DFT results

## amorphous Al60Si32Y8 oxide
r²SCAN with HSE06's shift results
remark: a learned potential made the glass
calculated Tauc gap: 6.221 eV
refractive index n at λ = 633 nm: 1.642

## C13H20Br2N4Ni (P-1)
r²SCAN+rVV10 shifted to the HSE06 gap results
threshold energy for direct absorption of 1 per micrometer: 3.91 eV
calculated offset of the absorption onset above the band gap: 0.38 eV
threshold energy for direct absorption of 10 per micrometer: 5.88 eV
direct optical absorption coefficient α at λ = 589 nm: 0.00 per μm
η_max of an ideal 0.5 μm thick solar cell (direct transitions only): 0.2 %